Simulation summary

Calculations on LiTaOCl4 [I-4] with r2SCAN+rVV10 yield a volume of the conventional unit cell of 289.7 Å³ and a number of formula units Z of 2. Calculations on Hf2ZnAl5 intermetallic [Pbam] with DFT (r2SCAN) yield a unit-cell volume (16 atoms) of 264.3 Å³. With MACE-MPA-0 (machine-learned potential), we obtain for GeTiO4 [Pmmm] a cell volume V (12 atoms) of 122.8 Å³ and a volume per atom of 10.23 Å³. Calculations on La2PtGe6 (lanthanum platinum germanide) [Cmmm] with DFT (r2SCAN) yield a cell volume of 405.9 Å³ and a number of formula units Z of 2. Calculations on TiMn3RuP4 (titanium manganese ruthenium phosphide) [C2/m] with r2SCAN+rVV10 yield a cell volume V (36 atoms) of 493.9 Å³ and a volume per atom of 13.72 Å³. With DFT (r2SCAN), we obtain for Be32V2Ta7Mg2C26 [R3m] a cell volume V (hexagonal axes, 207 atoms) of 1685 Å³. With GAM, we obtain for Mg2Pd3Sb (magnesium palladium antimonide) [C2/m] a volume of the conventional unit cell (Z = 2) of 206.7 Å³. Calculations on LaY3Al8 intermetallic [C2/m] with PET-OMat-S (machine-learned potential) yield a volume of the conventional unit cell of 1004 Å³ and a number of formula units Z of 4.